[r2SCAN+rVV10] C16H16CuN2O10 in P-1, triclinic: saturation magnetic polarisation J_s = 0.028 T
[DFT (r2SCAN)] ordered Sc0.5Al0.5N in P-4m2, tetragonal, P = 2 GPa: cell length a = 3.249 angstrom, unit-cell edge length c = 4.646 angstrom, D_calc = 3.385 g/cm^3, avg. NN distance r_NN = 1.962 angstrom, minimum distance from Sc to its nearest neighbors = 2.076 angstrom, distance from Sc to its farthest first-shell neighbor = 2.076 angstrom
[r2SCAN+rVV10] CsKHgGe in Pnma, orthorhombic: average volume per atom = 36.3 Å³/atom
[r2SCAN+U] Ca2TaVO6 in P21/c: D_calc = 5.81 g/cm^3
[DFT-PBEsol] Ti2SnO6 in P-31m, trigonal, temperature: 300, grain: 20: c-axis lattice thermal conductivity at 300 K (BTE, PBEsol) = 6.82 W/mK
[r2SCAN+rVV10] YCuTe2 in P3m1, trigonal: phonon cutoff frequency = 207 cm-1, highest LO phonon frequency at Γ = 205 cm-1, ⟨ω_ph⟩ = 118 cm-1, first-moment Debye temperature = 226 K, width of the largest phonon bandgap = 0 cm-1, ZPE = 21.9 meV/atom
[DFT-PBEsol] HfTiIr4Zn2 in I-4m2, -1.6% biaxial strain in the (001) plane: electronic DOS in a window of about ±0.4 eV centered on the Fermi energy = 0.349 states/eV per atom, strain energy = 3.235 meV/atom, average in-plane stress (tensile positive) = -1.760 GPa
[DFT (r2SCAN)] TaIrPd2 in Amm2, orthorhombic: PDOS(E_F) of tantalum 5d orbitals per eV per atom of Ta = 0.40, PDOS(E_F) of palladium 4d orbitals per eV per atom of Pd = 0.18, PDOS(E_F) of iridium 5d orbitals per eV per atom of Ir = 0.31
[DFT (r2SCAN)] Si(100) with a BeCu overlayer: areal energy density of the interface = 1.11 J m⁻²
[DFT (r2SCAN)] Hf4SnC2Sb in P-6m2: formation energy per atom = -0.83 eV/atom
[r2SCAN+rVV10] Fm-3m Pt(100) on P-4m2 HgCdTe2(001) [zincblende (100)]: smallest cross-interface atomic separation = 2.57 angstrom, interface dipole Δ = 1.12 eV
[DFT (r2SCAN)] WC2 in R-3m, rhombohedral: bulk modulus = 389 GPa
[BEEF-vdW] MgZrN2 in I41/amd, tetragonal: formation energy per atom = -1.37 eV/atom
[r2SCAN with HSE06 band edges] ordered Ga0.75Al0.25N in Pm, monoclinic, Al vacancy: number of unpaired electrons in the -2 charge state = 1, number of unpaired electrons in the -3 charge state = 0.00
[DFT (r2SCAN)] YZr2N3 in P-3m1, trigonal: plasma energy = 6.07 eV, root mean square (RMS) electron velocity on the Fermi surface = 8.21 ×10⁵ m/s, λ × ρ_0 = 11.5 ×10⁻¹⁶ Ω m², ħω_p,min = 5.39 eV, max. plasma freq. = 6.38 eV, electrical resistivity times electron mean free path (ρ·λ) for transport along the best axis = 10.3 ×10⁻¹⁶ Ω m²
[DFT (r2SCAN)] Sc3Pt2Sn3 in P-62m, hexagonal, Mössbauer signal from 119Sn nuclei: Sn isomer shift relative to CaSnO3 or SnO2 = 1.92 mm/s, Mössbauer quadrupole splitting of tin = 0.76 mm/s, EFG V_zz (Sn) = -9.11 ×10²¹ V/m², quadrupole asymmetry parameter for tin = 0.06